Within r2SCAN meta-GGA, hexagonal NiZn15 [P-6m2, #187] is found to have an elastic stiffness constant C11 of 157 GPa, an elastic stiffness constant C12 of 69.6 GPa, an elastic stiffness constant C13 of 80.6 GPa, an elastic stiffness constant C33 of 169 GPa and an elastic stiffness constant C44 of 67.8 GPa. Within HSE06+D3, orthorhombic ScSbTe3 [Pnma, #62] is found to have a calculated direct band gap of 1.13 eV, a calculated E_gap with SO coupling of 0.89 eV, a theoretical density of 6.08 g/cm^3 and an energy above the lowest-energy combination of other phases of 29 meV/atom. monoclinic Ca3Sc8ThO16 [P2_1, #4] (no spin) was studied in r2SCAN meta-GGA, where its theoretical density equals 4.81 g/cm^3, its cohesive energy equals 6.82 eV per atom and its density of states at the Fermi energy equals 0.192 per eV per atom. Within r2SCAN + SOC, monoclinic Sr2Pt3O8 [C2/m, #12] (remark: The undoped crystal's own electrons and holes change the coefficient by 10 μV/K or more up to 10¹⁸ per cm³ at 900 K, and the second set's often at heavier doping and lower temperature too. Those values hang on the gap, and on giving electrons and holes the same relaxation time. r2SCAN usually makes a gap too narrow. HSE06 gives these bands a gap of 2.90 eV) is found to have an undoped electrical conductivity over relaxation time at 900 K of 0.0010 ×10¹⁸ per Ω m s. Electrons in rhombohedral Ba3LaScS6 [R-3c, #167] was studied in HSE06 + SOC, where its maximum S²σ/τ at room temperature equals 21 ×10¹⁰ W/(m K² s), its maximum S²σ/τ at 600 K equals 29 ×10¹⁰ W/(m K² s) and its maximum S²σ/τ at 900 K equals 30 ×10¹⁰ W/(m K² s). tetragonal SmTi2Ir2 [I4/mmm, #139] was studied in r2SCAN meta-GGA, where its shear modulus equals 34 GPa and its tensile modulus equals 95 GPa. Within r2SCAN+rVV10, the 193Ir Mössbauer spectrum of monoclinic La4IrPS2 [P2/m, #10] is found to have an Ir Mössbauer isomer shift with respect to iridium metal of 3.81 mm/s. Tl3NpSb2Se6 [C2/m] was studied in r2SCAN+rVV10 shifted to the HSE06 gap, where its index of refraction at 45° to the b-axis for a wavelength of 589 nm equals 4.53, its refractive index at 589 nm in another direction 45° from the b axis equals 4.56 and its refractive index at 589 nm in a direction 27° from the a axis equals 4.75. CoAu2Sn4 [C2/m] was studied in r2SCAN meta-GGA, where its saturation magnetic polarisation Js equals 0.053 T and its Fermi-level spin polarization equals -15 %. The point defect Te_Sb in orthorhombic PtSiSb [Pbca, #61] was studied in HSE06 hybrid DFT, where its (+/0) thermodynamic transition level above the valence band edge equals 0.38 eV and its (+/0) thermodynamic transition level below the conduction band edge equals 0.00 eV. Within r2SCAN meta-GGA, monoclinic Sc2Te2Se [Cc, #9] (+4.5% shear strain between [010] and [001]) is found to have a lowest optical phonon frequency at Γ (imaginary shown as negative) of 59.56 1/cm. the (110) orthorhombic MoReS2Te2 surface [Imm2, #44] (10.0 Å film) was studied in r2SCAN meta-GGA, where its calculated band gap Eg equals 0.22 eV.